Crystal	Space group	Method	Result
tetragonal PbCaBa	P4/nmm	HSE06 hybrid DFT	conventional cell volume 240.4 Å³; number of formula units Z 2
W3O5	P21/c	r2SCAN meta-GGA	unit-cell volume 807.7 Å³; number of formula units Z 8; volume per atom 12.62 Å³